DFT results

Q: What does PET-OMAD-S (machine-learned potential) give for KInSe2 (P-3m1)?
A: The unit-cell volume is 107.4 Å³ and the number of formula units Z is 1.

Q: What does GFN1-xTB (tight binding) give for Al5As4Sb (R3m, rhombohedral)?
A: The cell volume V (hexagonal axes) is 671.7 Å³, the number of formula units Z is 3 and the volume per atom is 22.39 Å³.

Task: estimate the GGA-PBE result for zinc-blende AlP (F-43m).
Answer: cell volume (Z = 4) 166.9 Å³

Task: estimate the r2SCAN+rVV10 result for Na8SiSb4 (Fd-3m, cubic).
Answer: cell volume V 3028 Å³ and number of formula units Z 8

Task: estimate the HSE06+D3(BJ) result for TlClBr2 (P1).
Answer: cell volume 240.1 Å³ and number of atoms in the cell 8

Q: What does GGA-PBEsol give for TaPt (Amm2, orthorhombic)?
A: The unit-cell volume is 195.1 Å³ and the number of atoms in the cell is 12.

Task: estimate the GGA-PBEsol result for Na2HgGeO4 (Pmm2).
Answer: volume of the conventional unit cell 95.49 Å³ and number of atoms in the cell 8

Q: What does HSE06 give for CaCu2O4 (I41/a, tetragonal)?
A: The cell volume (Z = 4) is 306.6 Å³.

Task: estimate the PET-MAD-S 1.6 (machine-learned potential) result for CsTlZrF6 (P312, trigonal).
Answer: cell volume V 211.5 Å³ and number of atoms in the cell 9

Task: estimate the GGA-PBEsol result for Pt2Pd2SiGe (P4mm, tetragonal).
Answer: conventional cell volume 91.12 Å³ and number of atoms in the cell 6

Task: estimate the LDA result for Hf2Ag7Au (Amm2, orthorhombic).
Answer: unit-cell volume (20 atoms) 340.6 Å³

Task: estimate the SevenNet-l3i5+D3(BJ) (machine-learned potential) result for Bi2PCl2I (Pmn21, orthorhombic).
Answer: unit-cell volume (Z = 2) 368.4 Å³

Task: estimate the GGA-PBEsol result for SnGe7 (P3m1, trigonal).
Answer: volume of the unit cell 198.8 Å³ and number of formula units Z 1

Q: What does GGA-PBEsol give for La2TeS2 (Fddd)?
A: The unit cell volume is 2687 Å³, the number of atoms in the cell is 80 and the volume per atom is 33.59 Å³.

Task: estimate the PET-OMat-S (machine-learned potential) result for L12 Fe3Ga (Pm-3m).
Answer: unit-cell volume (Z = 1) 48.83 Å³

Q: What does SevenNet-l3i5 (machine-learned potential) give for 2H-CuAlO2 (P63/mmc)?
A: The unit cell volume (Z = 2) is 81.80 Å³ and the volume per atom is 10.22 Å³.

Q: What does PET-OMat-S (machine-learned potential) give for olivine LiNiPO4 (remark: not the ground state)?
A: The volume of the unit cell (Z = 4) is 283.4 Å³ and the volume per atom is 10.12 Å³.

Q: What does r2SCAN+U give for U2O5 (Cmcm, orthorhombic)?
A: The cell volume (28 atoms) is 376.6 Å³.

Q: What does r²SCAN give for NbMnAuSnSi (Cm, monoclinic)?
A: The volume of the conventional unit cell is 3019 Å³ and the number of atoms in the cell is 160.

Q: What does SevenNet-0+D3(BJ) (machine-learned potential) give for Sr2PbZr3F18 (Immm, orthorhombic)?
A: The unit-cell volume (Z = 2) is 1062 Å³.

Q: What does mBEEF give for BaCuGe (P-6m2)?
A: The cell volume V (Z = 1) is 78.23 Å³.

Q: What does PET-OMat-S (machine-learned potential) give for CuAg3Si2Se6 (P1, triclinic)?
A: The cell volume V is 292.6 Å³, the number of formula units Z is 1 and the volume per atom is 24.38 Å³.

Q: What does r²SCAN give for PrVGe3 (P63/mmc, hexagonal)?
A: The cell volume is 194.5 Å³ and the number of formula units Z is 2.

Q: What does MACE-MPA-0 (machine-learned potential) give for Sn2Ge2SeS2Te (P1)?
A: The volume of the conventional unit cell (16 atoms) is 432.4 Å³.

Task: estimate the r²SCAN result for zinc blende BeSe.
Answer: unit cell volume 138.0 Å³ and number of formula units Z 4

Task: estimate the r2SCAN+rVV10 result for AgCu3S5 (P-6m2, hexagonal).
Answer: volume of the unit cell (9 atoms) 161.6 Å³

Q: What does r²SCAN give for Te2O5 (P21, monoclinic)?
A: The volume of the unit cell is 199.5 Å³ and the number of atoms in the cell is 14.

Task: estimate the GGA-PBE result for Ta3As5 (Pmmm).
Answer: conventional cell volume (8 atoms) 138.3 Å³

Q: What does PET-OMAD-S (machine-learned potential) give for La3Zn4Si2 (P-62m, hexagonal)?
A: The unit-cell volume (9 atoms) is 187.6 Å³.

Task: estimate the r2SCAN+SOC result for BaZnAg3 (I4mm, tetragonal).
Answer: volume of the conventional unit cell (10 atoms) 239.1 Å³ and volume per atom 23.91 Å³

Task: estimate the r²SCAN result for Cs2PdCl4F (I4/mmm, tetragonal).
Answer: cell volume V (Z = 4) 1018 Å³ and volume per atom 31.80 Å³

Task: estimate the r²SCAN result for In3Al2As5 (R3m, rhombohedral).
Answer: cell volume (hexagonal axes) 784.9 Å³ and number of formula units Z 3